Calculated properties

* intermetallic V2Co2Rh (P4/mbm, tetragonal): r2SCAN interband contribution to ε_2 at 3 eV 31, interband contribution to ε_2 at 5 eV 8.6
* intermetallic Ti8Bi (I4/mmm, tetragonal): r2SCAN interband contribution to ε_2 at 0.5 eV 47, interband contribution to ε_2 at 0.75 eV 51, interband contribution to ε_2 at 1 eV 44, interband contribution to ε_2 at 1.25 eV 38, interband contribution to ε_2 at 1.5 eV 30, interband contribution to ε_2 at 2 eV 19
* intermetallic Sc3Cu7Zn2 (R-3m, rhombohedral): r2SCAN interband contribution to ε_2 at 0.5 eV 134, interband contribution to ε_2 at 0.75 eV 51, interband contribution to ε_2 at 1 eV 30, interband contribution to ε_2 at 1.25 eV 26, interband contribution to ε_2 at 1.5 eV 17, interband contribution to ε_2 at 2 eV 11
* As2P2Zr7 (Imm2, orthorhombic): r2SCAN interband contribution to ε_2 at 3 eV 14, interband contribution to ε_2 at 5 eV 9.0
* intermetallic SmRhBi (Pnma, orthorhombic): r2SCAN interband contribution to ε_2 at 0.5 eV 32, interband contribution to ε_2 at 0.75 eV 18, interband contribution to ε_2 at 1 eV 14, interband contribution to ε_2 at 1.25 eV 17, interband contribution to ε_2 at 1.5 eV 15, interband contribution to ε_2 at 2 eV 13
* intermetallic Ca3Pd3Ag (Cmcm, orthorhombic): r2SCAN interband contribution to ε_2 at 0.5 eV 46, interband contribution to ε_2 at 0.75 eV 29, interband contribution to ε_2 at 1 eV 36, interband contribution to ε_2 at 1.25 eV 19, interband contribution to ε_2 at 1.5 eV 15, interband contribution to ε_2 at 2 eV 11
* rhodium palladium germanide (RhPdGe) (Pnma, orthorhombic): r2SCAN interband contribution to ε_2 at 3 eV 12, interband contribution to ε_2 at 5 eV 8.0
* strontium copper silicide (Sr2Cu3Si2) (C2/m, monoclinic): r2SCAN interband contribution to ε_2 at 3 eV 9.7, interband contribution to ε_2 at 5 eV 5.8